[r2SCAN+U] GaAlCr2O6 (R3): magnetic moment per atom = 0.60 Bohr magnetons per atom
[DFT-r2SCAN] K2RhH2F8 (P2_1/c): magnetic moment per atom = 0.08 Bohr magnetons per atom
[DFT-r2SCAN] GdBiO4 (C2/c): magnetic moment per atom = 0.00 Bohr magnetons per atom
[DFT-r2SCAN] Th6MnHg2 (P-62m): magnetic moment per atom = 0.16 Bohr magnetons per atom
[r2SCAN+rVV10] C16H24MnN6O10S4 (P-1): magnetic moment per atom = 0.08 Bohr magnetons per atom
[DFT-HSE06] ZnGa4GeSi3O15 (P21/m): magnetic moment per atom = 0.00 Bohr magnetons per atom
[r2SCAN+U] FrNiNbO2F4 (C2): magnetic moment per atom = 0.00 Bohr magnetons per atom
[DFT-r2SCAN] Ca2RhZn6 (P-3m1): magnetic moment per atom = 0.00 Bohr magnetons per atom